Computed values

SnGeSi4 in Imm2 | PBEsol | unit cell volume 271.0 Å³ | number of atoms in the cell 12
Li2ZnSnSe4 in Pc | PBE | cell volume (Z = 2) 409.4 Å³
TiAu6Sn in C2/m | optPBE-vdW | unit cell volume 302.4 Å³ | number of formula units Z 2 | volume per atom 18.90 Å³
Nb12SnGeSb2 in Fm-3 | r2SCAN | conventional cell volume 1161 Å³ | number of atoms in the cell 64
Sn3ZnO4 in P4mm | vdW-DF-cx | unit cell volume 135.7 Å³ | number of formula units Z 1
L12 VIr3 | PBEsol | cell volume (4 atoms) 54.62 Å³
In3GaScAlP6 in C2 | r2SCAN | unit cell volume 573.4 Å³ | number of atoms in the cell 24
Ca2CeSi5 in Amm2 | r2SCAN | cell volume (16 atoms) 353.0 Å³ | volume per atom 22.06 Å³
NiPdCuGa in I-4m2 | r2SCAN | conventional cell volume (Z = 2) 100.6 Å³
Pb3Hf3Al2C2 in P-4m2 | PET-OMat-S (machine-learned potential) | cell volume 227.4 Å³ | number of formula units Z 1
Ga2NP in P3m1 | PET-MAD-S 1.6 (machine-learned potential) | cell volume (4 atoms) 62.34 Å³
Dy2Ni3B6 in Cmmm | r2SCAN | volume of the conventional unit cell (22 atoms) 229.2 Å³